{"formula": "GaAgO2", "sg": "No. 115", "case": "neutral V_Ga center, Ga-rich", "xc": "r2SCAN", "E_form [eV]": 8.14}
{"formula": "Pb4Cd2SnTe7", "sg": "Cm", "case": "neutral Cd-on-Pb antisite (site 2 of 4), 42-atom cell, from the pure elements", "xc": "r2SCAN+rVV10+SOC", "remark": "doubtful: it includes the strain energy of another functional's geometry", "E_form [eV]": 0.14}
{"formula": "NbBSe", "sg": "No. 166", "case": "neutral V_B center, supercell size: 24 atoms, reference: pure elements", "xc": "r2SCAN+D3(BJ)", "E_form [eV]": 2.47}
{"formula": "AuTi2", "sg": "No. 139", "case": "neutral V_Au center, Ti-rich limit, 27-atom supercell", "xc": "rMS-RPBEl", "remark": "doubtful: it includes the strain energy of another functional's geometry", "E_form [eV]": 0.92}
{"formula": "Ga2Ru3Mg3B", "sg": "No. 189", "case": "neutral Mg_Ru center, supercell size: 27 atoms, reference: pure elements", "xc": "r2SCAN+SOC", "E_form [eV]": 0.58}
{"formula": "Fe2Ba3O6", "sg": "No. 139", "case": "neutral V_Fe center, Fe-rich", "xc": "r2SCAN", "E_form [eV]": 3.79}
{"formula": "Al2Ga6N5P3", "sg": "No. 8", "case": "neutral Cu_i center, supercell size: 32 atoms, reference: pure elements", "xc": "r2SCAN+D4", "remark": "doubtful: it includes the strain energy of another functional's geometry", "E_form [eV]": 2.77}
{"formula": "Ba5Si8O21", "sg": "No. 15", "case": "neutral V_Ba center, Wyckoff site 8f, x = 0.11, y = 0.48, z = 0.44, Ba-rich chemical potential", "xc": "r2SCAN", "E_form [eV]": 11.15}
{"formula": "Ge3Si", "sg": "No. 6", "case": "neutral V_Si center (site 4 of 4), Si-rich limit, 64-atom supercell", "xc": "HSE06", "remark": "doubtful: it includes the strain energy of another functional's geometry", "E_form [eV]": 3.49}
{"formula": "Ga3Rh2Ru", "sg": "No. 164", "case": "neutral V_Rh center (site 3 of 3), supercell size: 36 atoms, reference: pure elements", "xc": "PBEsol", "E_form [eV]": 1.87}
{"formula": "NiPd4", "sg": "No. 166", "case": "neutral V_Ni center, Pd-rich limit, 35-atom supercell", "xc": "r2SCAN+rVV10", "remark": "doubtful: it includes the strain energy of another functional's geometry", "E_form [eV]": 1.41}
{"formula": "CuPdHf4", "sg": "No. 123", "case": "neutral V_Pd center, supercell size: 54 atoms, reference: pure elements", "xc": "PET-OMAD-S (machine-learned potential)", "E_form [eV]": 2.23}
{"formula": "InBa2SbSe5", "sg": "No. 36", "case": "neutral V_Se center, Se-rich", "xc": "r2SCAN+rVV10", "E_form [eV]": 2.12}
{"formula": "ZnNi3Ca2Si4", "sg": "No. 115", "case": "neutral V_Si center (site 2 of 3), supercell size: 30 atoms, reference: pure elements", "xc": "r2SCAN", "E_form [eV]": 2.08}
{"formula": "GaTi4C2S", "sg": "No. 187", "case": "neutral S_C center, supercell size: 32 atoms, reference: pure elements", "xc": "PBEsol", "E_form [eV]": -0.05}
{"formula": "Ti2Sn2S5Se3", "sg": "Cm", "case": "neutral Sn-on-Se antisite (next to 2 Sn and 1 Ti), 24-atom cell, from the pure elements", "xc": "HSE06", "remark": "doubtful: it includes the strain energy of another functional's geometry", "E_form [eV]": -0.05}
{"formula": "Bi3Sc2SbTe9", "sg": "No. 1", "case": "neutral Te_Sc center (site 2 of 2), supercell size: 30 atoms, reference: pure elements", "xc": "r2SCAN+D3(BJ)-ATM", "E_form [eV]": 4.28}
{"formula": "RbKZnGe", "sg": "Amm2", "case": "neutral K interstitial, 32-atom cell, from the pure elements", "xc": "r2SCAN+rVV10", "E_form [eV]": 1.54}
{"formula": "HgTeSe2", "sg": "No. 12", "case": "neutral Te_Hg center, supercell size: 36 atoms, reference: pure elements", "xc": "optB88-vdW", "remark": "doubtful", "E_form [eV]": 0.92}
{"formula": "Al4Sc3YN8", "sg": "No. 8", "case": "neutral V_Sc center (site 3 of 3), supercell size: 64 atoms, reference: pure elements", "xc": "r2SCAN", "E_form [eV]": 9.03}
{"formula": "ε-Ti2N", "sg": "No. 136", "case": "neutral V_N center, N-rich", "xc": "r2SCAN", "E_form [eV]": 4.60}
{"formula": "GeSi7C7Sn", "sg": "No. 8", "case": "neutral V_Si center (site 4 of 7), supercell size: 48 atoms, reference: pure elements", "xc": "HSE06", "remark": "doubtful: it includes the strain energy of another functional's geometry", "E_form [eV]": 1.55}
{"formula": "Co5Ir3", "sg": "No. 139", "case": "neutral Ir_Co center (next to 6 Co and 6 Ir), Ir-rich limit, 32-atom supercell", "xc": "SevenNet-l3i5 (machine-learned potential)", "E_form [eV]": -0.15}
{"formula": "Sr10As2Se7", "sg": "No. 14", "case": "neutral V_Se center, Se-rich", "xc": "r2SCAN", "E_form [eV]": 5.02}
{"formula": "Co2Hf3Si3", "sg": "No. 63", "case": "neutral V_Co center, Co-rich", "xc": "r2SCAN", "E_form [eV]": 1.68}
{"formula": "ScNdSi", "sg": "No. 139", "case": "neutral V_Si center, Si-rich", "xc": "r2SCAN", "E_form [eV]": 3.05}
{"formula": "CuCsSe4", "sg": "No. 19", "case": "neutral V_Se center (next to 1 Cu and 1 Se), supercell size: 48 atoms, reference: pure elements", "xc": "r2SCAN", "remark": "doubtful: it includes the strain energy of another functional's geometry", "E_form [eV]": 0.89}
{"formula": "Sc5SiTe5", "sg": "No. 2", "case": "neutral V_Te center (site 1 of 3), supercell size: 33 atoms, reference: pure elements", "xc": "r2SCAN", "E_form [eV]": 3.51}
{"formula": "Sn3Nb4", "sg": "No. 139", "case": "neutral Sn_Nb center (14-fold site), Nb-rich limit, 35-atom supercell", "xc": "HSE06", "remark": "doubtful: it includes the strain energy of another functional's geometry", "E_form [eV]": 2.40}
{"formula": "Ag2Sm5Sb", "sg": "No. 140", "case": "neutral V_Sb center, Sb-rich", "xc": "r2SCAN+rVV10", "E_form [eV]": 4.48}
{"formula": "Sn5Mo", "sg": "No. 140", "case": "neutral Sn_Mo center, Mo-rich limit, 24-atom supercell", "xc": "r2SCAN+D3(BJ)", "E_form [eV]": 2.97}
{"formula": "Al7Cr", "sg": "No. 225", "case": "neutral N_i center, Al-rich limit, 32-atom supercell", "xc": "LDA", "remark": "doubtful: it includes the strain energy of another functional's geometry", "E_form [eV]": -1.85}